Calculated properties

LiLuMg6 (P-43m) / r²SCAN / magnetic moment 0.00 μB per atom